Simulation summary

Q: What does r2SCAN shifted to the HSE06 gap give for AcBiOS2 [P4/nmm]?
A: The ordinary index no at 589 nm (E ⊥ c) is 4.29 and the refractive index n in the crystallographic c direction at λ = 589 nm is 3.10.

Task: estimate the DFT-PBEsol result for neutral Co on the Ir site in CoIr2Ti4 [R-3m] (28-atom cell, chemical potentials of the pure elements).
Answer: ΔEf 1.18 eV

Task: estimate the r2SCAN with hybrid band edges result for amorphous Lu0.6Sc0.4O1.5 on 4H-SiC (remark: a learned potential made the glass; this method failed a lab check: barrier for electrons).
Answer: CBO (barrier for electrons) 0.372 eV

Q: What does PBEsol with spin–orbit coupling give for TaRu3 [I4/mmm]?
A: The superconducting gap parameter Δ is 0.69 meV, the superconducting gap spread is 54 %, the London penetration length is 43 nm, the coherence length ξ is 79 nm, the phonon-enhanced Sommerfeld coefficient is 16 mJ/(K² mol of formula units) and the total DOS at the Fermi level (both spins) is 1.00 per eV per atom.